First-principles data

Ga2PdSc2 in C2/m, No. 12 by DFT (r2SCAN) → V_zz(Pd) 6.92 ×10²¹ V/m², quadrupole asymmetry parameter for palladium 0.49, abs(C_Q) for Pd 110 MHz, highest nuclear quadrupole resonance frequency of palladium 31.8 MHz
BaCa2Se4Sr in P2/m, No. 10 by r2SCAN+rVV10 → V_zz(Ba) -2.60 ×10²¹ V/m², quadrupole asymmetry parameter for barium 0.60, abs(C_Q) for Ba 14.8 MHz, highest nuclear quadrupole resonance frequency of barium 7.84 MHz, V_zz(Sr) -1.33 ×10²¹ V/m², quadrupole asymmetry parameter for strontium 0.41